Simulation summary

We ran PET-OMat-S (machine-learned potential) on SrMg5 intermetallic (P6/mmm) and found that its V/N is 27.8 A^3/atom.

When the (001) face of Zn3(BO3)2 (P-1) (outermost layer O, subsurface ZnB, from the bulk band edges) is calculated with HSE06, the surface EA is 3.32 eV.

When sodium lithium hafnium selenide (Na3LiHf2Se6) (C2/m) is calculated with r2SCAN, the V/N is 22.9 A^3/atom.

We ran PBEsol on Ag2CdGeSSe3 (P1) and found that its V/N is 24.8 A^3/atom.

When Pd2PtZn5 intermetallic (I4/mmm) is calculated with r2SCAN, the compression modulus is 151 GPa.

We ran r²SCAN+rVV10 on Ca3NBr3 (P21/m) and found that its V/N is 24.3 A^3/atom.

When zirconium iridium boride (ZrIrB4) (Pbam) is calculated with r2SCAN, the absorption cross section per unit volume of a small sphere in water from 400 to 700 nm is 15 μm²/μm³ and the absorption cross section per unit volume of a small sphere in water from 700 to 1350 nm is 5.2 μm²/μm³.

We ran r2SCAN on Zr4TiZn7 intermetallic (P-1) and found that its DOS at E_F is 0.56 per eV per atom.

We ran r2SCAN on strontium platinum oxide (SrPtO3) (Cmcm) (for T = 300 K) and found that its lattice thermal conductivity κ_L in the a direction is 50 W/m-K, its b-axis lattice thermal conductivity is 13 W/m-K and its lattice thermal conductivity along the c axis is 22 W/m-K.

When a crystalline MoC gate on a-Al2O3, with 4.5 O/nm² at the interface is calculated with r²SCAN with HSE06 band edges (remark: a learned potential made the glass; doubtful), the p-type Schottky barrier is 3.67 eV.

When lead ruthenium fluoride (Pb2RuF8) (C2/m) is calculated with r2SCAN, the conduction-band effective mass along a is 42 m0.

When lanthanum copper chloride (LaCuCl4) (I41/amd) is calculated with r²SCAN + SOC, the valence-band spin splitting is 0.00 meV, the valence-band spin-splitting strength α_v is 0.00 eV Å, the spin splitting of the conduction band is 0.00 meV and the conduction band spin splitting parameter α_c is 0.00 eV Å.

When CH4O2N2 (P212121) is calculated with HSE06, the calculated E_g^dir is 7.24 eV and the calculated band gap in the presence of spin-orbit coupling is 7.24 eV.

When interstitial H in Sr3Ta6Si4O26 (P-62m) (in the growth that favours it most) is calculated with r²SCAN with HSE06 band edges, the formation energy in the +1 charge state with the Fermi level at the valence band maximum is -2.90 eV and the formation energy in the -1 charge state with the Fermi level at the valence band maximum is 5.72 eV.

When CaLaPdAu (F-43m) is calculated with HSEsol+SOC, the electronic DOS in a window of about ±0.2 eV centered on the Fermi energy is 0.500 states/eV per atom and the average Fermi velocity is 6.240 10⁵ m/s.

When Ca3Au2Ga4 intermetallic (C2/m) is calculated with r2SCAN, the formation enthalpy is -0.70 eV atom⁻¹.

When Cs2GeI2Br2 (I4/mmm) is calculated with r²SCAN+rVV10 shifted to the HSE06 gap, the RI at 589 nm (polarization ⊥ c) is 2.95 and the refractive index n_c at 589 nm is 2.06.

We ran HSE06 + SOC on electrons in calcium tin sulfide (Ca4SnS5) (I4) and found that its Seebeck coefficient S at T = 600 K and doping concentration 1e+18 cm⁻³ is -683 μV K⁻¹, its Seebeck coefficient S at T = 600 K and doping concentration 1e+19 cm⁻³ is -485 μV K⁻¹, its Seebeck coefficient S at T = 600 K and doping concentration 1e+20 cm⁻³ is -292 μV K⁻¹ and its Seebeck coefficient S at T = 600 K and doping concentration 1e+21 cm⁻³ is -99 μV K⁻¹.

When AgCu2PS4(010) (Pmn21) on a KYS2(10-14) (R-3m) substrate is calculated with r²SCAN+rVV10, the separation work is 0.432 J/m^2, the shortest nearest-neighbor distance across the interface is 2.18 Å and the interface dipole barrier is 0.691 eV.

We ran r²SCAN with HSE06 band edges on H_i in Ca2Ge7O16 (P-4b2) (at the chemical potential limit most favorable to the defect) and found that its formation energy in the +1 charge state with the Fermi level at the valence band maximum is -2.36 eV and its formation energy in the -1 charge state with the Fermi level at the valence band maximum is 6.10 eV.

We ran r2SCAN on Ca3IrIn intermetallic (Fmmm) and found that its reflectance at 450 nm is 46 %, its reflectance at 550 nm is 57 %, its reflectance at 633 nm is 60 % and its reflectance at 650 nm is 61 %.

We ran r2SCAN on calcium uranium oxide (Ca3UO6) (P21/c) and found that its U 6d orbital occupancy per atom is 1.8, its occupied U 6d band centre relative to the VBM is -3.01 eV, its U 5f orbital occupancy per atom is 2.5, its occupied U 5f band centre relative to the VBM is -1.66 eV, its O 2p orbital occupancy per atom is 4.9 and its occupied O 2p band centre relative to the VBM is -1.75 eV.

When NiAsO4 (P21/c) is calculated with r²SCAN+U, the calculated E_g^dir is 0.44 eV.

When Sr2Sn (Pnma) (temperature: 900, bands: hse06, doping: 20) is calculated with Boltzmann transport at a constant relaxation time (r²SCAN's bands fitted to HSE06's, with spin-orbit coupling), the constant-relaxation-time thermoelectric power for 10²⁰ electrons/cm³ at 900 K is -222 μV K⁻¹, the n-type conductivity mass at 900 K and a doping level of 10²⁰ cm⁻³ is 0.45 m0, the Fermi surface complexity factor at 900 K for an electron concentration of 10²⁰ cm⁻³ is 2.6, the peak thermoelectric power factor (PF) for electrons at 900 K with a constant relaxation time of 10 fs is 44.0 μW/(cm K²), the peak thermoelectric power factor (PF) for electrons along the most favorable axis at 900 K with a constant relaxation time of 10 fs is 56.8 μW/(cm K²) and the thermoelectric power factor (PF) anisotropy ratio, best/worst axis, with electron doping optimized for the best axis (T = 900 K) is 1.5.